First-principles data

Mg₂HgZn₂S₅ (space group R3m, no. 160) / r2SCAN / volume of the conventional unit cell (hexagonal axes, 30 atoms): 660.2 Å³
Cs₂SrPbBr₆ (space group P4/mmm, no. 123) / r2SCAN+rVV10 / volume of the conventional unit cell (Z = 1): 410.8 Å³
Fe₂Co (space group Fmmm, no. 69) / MEAM (force field) / volume of the conventional unit cell: 138.1 Å³ / number of formula units Z: 4 / volume per atom: 11.51 Å³
InB₅P₆ (space group R3, no. 146) / HSE06 / volume of the conventional unit cell (hexagonal axes): 485.4 Å³ / number of atoms in the cell: 36
MoRuNi2 (space group I-4m2) / r2SCAN / volume of the conventional unit cell: 99.99 Å³ / number of atoms in the cell: 8 / volume per atom: 12.50 Å³
Er2SiO5 (space group C2/c) / r2SCAN / volume of the conventional unit cell: 800.0 Å³ / number of atoms in the cell: 64 / volume per atom: 12.50 Å³
Na₂CdTiF₈ (space group Cmmm, no. 65) / r2SCAN / volume of the conventional unit cell (24 atoms): 336.0 Å³
GdIrSnH2 (space group P63/mmc) / r2SCAN / volume of the conventional unit cell: 146.6 Å³ / number of atoms in the cell: 10 / volume per atom: 14.66 Å³
MoTe₂ (space group P2₁/m, no. 11) / r2SCAN+D4 / volume of the conventional unit cell: 315.6 Å³ / number of atoms in the cell: 12
CoAs2O6 (space group P-31m) / r2SCAN+U+rVV10 / volume of the conventional unit cell (Z = 1): 88.47 Å³
NbIr₃ (space group Pm3̄m, no. 221) / PBEsol / volume of the conventional unit cell: 58.52 Å³ / number of atoms in the cell: 4
YB₆ (space group P4/mmm, no. 123) / r2SCAN / volume of the conventional unit cell: 137.1 Å³ / number of atoms in the cell: 14
Ra₂CaBr₆ (space group P2₁/c, no. 14) / r2SCAN+rVV10 / volume of the conventional unit cell (Z = 2): 636.5 Å³ / volume per atom: 35.36 Å³
Ba₂La₂MnO₆ (space group I4/mmm, no. 139) / PBEsol / volume of the conventional unit cell: 361.4 Å³ / number of formula units Z: 2
YCrO4 (space group I41/amd) / BEEF-vdW / volume of the conventional unit cell: 327.1 Å³ / number of formula units Z: 4
Na2MgSnS4 (space group I-42m) / r2SCAN / volume of the conventional unit cell: 349.5 Å³ / number of formula units Z: 2 / volume per atom: 21.84 Å³
russellite Bi₂WO₆ / HSEsol / volume of the conventional unit cell: 484.6 Å³ / number of formula units Z: 4
Mn₆SiSnC₂ (space group P4/mmm, no. 123) / PET-OMat-S (machine-learned potential) / volume of the conventional unit cell (10 atoms): 111.3 Å³ / volume per atom: 11.13 Å³
Sc₄CoCu₃ (space group P4/mmm, no. 123) / r2SCAN+rVV10 / volume of the conventional unit cell: 131.7 Å³ / number of atoms in the cell: 8
Mo₂CoNi₂Si₄ (space group P3̄m1, no. 164) / PBEsol / volume of the conventional unit cell (Z = 1): 123.3 Å³
L11 NiCu / MACE-MPA-0 (machine-learned potential) / volume of the conventional unit cell (hexagonal axes, Z = 3): 68.20 Å³
AsO₂ (space group Pnma, no. 62) / r2SCANh / volume of the conventional unit cell (Z = 8): 332.9 Å³
SrZnSeTe (space group R3m, no. 160) / PBE / volume of the conventional unit cell (hexagonal axes): 341.1 Å³ / number of atoms in the cell: 12
SnHfO₄ (space group Pnc2, no. 30) / SevenNet-0 (machine-learned potential) / volume of the conventional unit cell: 149.0 Å³ / number of atoms in the cell: 12 / volume per atom: 12.41 Å³